Simulation summary

## NiPtPdMn in Pmmm, #47
LAK results
net moment: 5.42 μB/formula unit

## Sn5GaMn6Nd in P-6m2, #187
r2SCAN meta-GGA results
remark: 4f moments left out
net moment: 0.00 μB/formula unit